Computed values

Formula & Space group & Theory & Result \\
\hline
La$_{2}$CuGe & Fm$\bar{3}$m, cubic & DFT (PBEsol) & volume of the conventional unit cell (Z = 4) 388.4 Å³; volume per atom 24.27 Å³ \\
MgTaNi$_{2}$ & P4/mmm, tetragonal & mBEEF & unit cell volume 58.28 Å³; number of atoms in the cell 4 \\
InN & P6$_{3}$/mmc, hexagonal & r2SCAN meta-GGA & unit cell volume 52.09 Å³; number of atoms in the cell 4 \\
SrCaHfZrO$_{6}$ & F$\bar{4}$3m, cubic & PET-MAD-S 1.6 (machine-learned potential) & volume of the conventional unit cell 555.7 Å³; number of formula units Z 4 \\
Sr$_{3}$In$_{4}$ & Immm, orthorhombic & r²SCAN+SOC & volume of the conventional unit cell 470.0 Å³; number of atoms in the cell 14 \\
SrSn$_{2}$Te$_{3}$ & C2/m, monoclinic & r²SCAN+SOC & conventional cell volume 413.6 Å³; number of atoms in the cell 12 \\
Na6Be3(BO3)4 & R3c & r2SCAN meta-GGA & cell volume (hexagonal axes) 1722 Å³; number of atoms in the cell 150 \\
Li$_{2}$PtGa & F$\bar{4}$3m, cubic & optB88-vdW & unit cell volume 224.9 Å³; number of formula units Z 4 \\
KNbN2 & I-42d & SCAN & unit cell volume (16 atoms) 290.2 Å³ \\
Fe6SiB2 & Immm & r2SCAN meta-GGA & unit cell volume (36 atoms) 359.3 Å³ \\
Cu$_{8}$Zn$_{4}$Al$_{7}$Ga & Fmm2, orthorhombic & r2SCAN meta-GGA & unit cell volume 1151 Å³; number of formula units Z 4; volume per atom 14.38 Å³ \\
ScBiSe$_{2}$Te & R3m, rhombohedral & PBE+D3(BJ) & cell volume V (hexagonal axes) 406.5 Å³; number of atoms in the cell 15 \\
zinc-blende AlP & - & DFT (PBE) & cell volume V 167.0 Å³; number of formula units Z 4; volume per atom 20.87 Å³ \\
B-type Sm$_{2}$O$_{3}$ & - & DFT (PBE) & volume of the conventional unit cell 457.5 Å³; number of formula units Z 6 \\
LiNbO3-type ZnSnO3 & R3c & rigid-ion Morse (force field) & unit cell volume (hexagonal axes) 330.8 Å³; number of atoms in the cell 30 \\
HfB$_{12}$ & Fm$\bar{3}$m, cubic & DFT (PBE) & cell volume 403.0 Å³; number of atoms in the cell 52 \\
Hf$_{6}$Zr$_{2}$C$_{4}$N & C2/m, monoclinic & PET-MAD-S 1.6 (machine-learned potential) & unit-cell volume (26 atoms) 395.8 Å³ \\
In$_{2}$Te & C2/m, monoclinic & HSEsol & volume of the conventional unit cell (Z = 4) 357.2 Å³; volume per atom 29.77 Å³ \\
Ir$_{3}$PtCu$_{4}$ & P4/mmm, tetragonal & PET-OMAD-S (machine-learned potential) & volume of the unit cell 103.5 Å³; number of atoms in the cell 8 \\
MgIrLiZn & F222, orthorhombic & DFT-LDA & unit cell volume 215.9 Å³; number of atoms in the cell 16 \\
CrP & Cmcm, orthorhombic & r2SCAN meta-GGA & cell volume 93.14 Å³; number of atoms in the cell 8 \\
ZnIn$_{2}$ & I4/mcm, tetragonal & DFT-LDA & conventional cell volume (Z = 4) 249.6 Å³ \\
CsIr$_{2}$B$_{2}$ & I4/mmm, tetragonal & r²SCAN+rVV10 & unit cell volume (10 atoms) 202.9 Å³; volume per atom 20.29 Å³ \\
VGa & Cmcm & HSE12 & unit cell volume 110.9 Å³; number of atoms in the cell 8; volume per atom 13.86 Å³ \\
PbWSe4 & I41/a & r²SCAN+rVV10 & unit cell volume (24 atoms) 687.3 Å³; volume per atom 28.64 Å³ \\
ZnGa$_{2}$SnAs$_{4}$ & I$\bar{4}$2m, tetragonal & vdW-DF3-opt1 & volume of the unit cell (Z = 2) 379.4 Å³; volume per atom 23.71 Å³ \\
Rh$_{36}$PtSn$_{23}$ & R3, rhombohedral & r2SCAN meta-GGA & unit cell volume (hexagonal axes, 180 atoms) 3193 Å³ \\
ScCu$_{2}$AlO$_{4}$ & P2/m, monoclinic & DFT (PBE) & unit cell volume (8 atoms) 93.34 Å³ \\
Ta$_{3}$NbS$_{8}$ & Imm2, orthorhombic & vdW-DF-cx & unit-cell volume 448.8 Å³; number of formula units Z 2 \\
CdZn2O3 & P3m1 & HSE06 hybrid DFT & unit-cell volume (Z = 1) 79.67 Å³ \\
Pt$_{4}$GaAl$_{3}$ & P4/mmm, tetragonal & r2SCAN meta-GGA & cell volume 116.0 Å³; number of atoms in the cell 8 \\
ScRu2Ga & Fm-3m & PET-OMAD-S (machine-learned potential) & cell volume V (Z = 4) 232.3 Å³ \\